Calculated properties

RaPdP [P-6m2] by r2SCAN meta-GGA -> density 7.80 g/cm³, energy above competing phases 63 meV/atom, cohesive energy 3.92 eV/atom, states at Fermi level 0.42 per eV per atom
CuMnP2O7 [C2] by r²SCAN+U -> density 3.95 g/cm³, energy above competing phases 29 meV/atom
KIr4B4 [P42/n] by r2SCAN meta-GGA -> density 12.19 g/cm³, cohesive energy 6.31 eV/atom, states at Fermi level 0.32 per eV per atom
delta-P3N5 [C2/c] by GGA-PBE -> density 4.30 g/cm³, energy above competing phases 339 meV/atom, cohesive energy 4.52 eV/atom [expt.: P3N5 (α): density 2.77 g/cm³]
NaAlF4 [C2, monoclinic] by r2SCAN meta-GGA -> density 2.62 g/cm³, energy above competing phases 33 meV/atom, cohesive energy 4.94 eV/atom
MnWN2 [Pbcm, orthorhombic] by r2SCAN meta-GGA -> density 10.91 g/cm³, cohesive energy 5.82 eV/atom
Li2PtSn [F-43m, cubic] by r2SCAN meta-GGA -> density 8.68 g/cm³, energy above competing phases -58 meV/atom, cohesive energy 3.71 eV/atom, states at Fermi level 0.32 per eV per atom
Mn2RuPt9 [P-3m1, trigonal] by r2SCAN meta-GGA -> density 18.08 g/cm³, energy above competing phases 16 meV/atom, cohesive energy 5.66 eV/atom, states at Fermi level 0.64 per eV per atom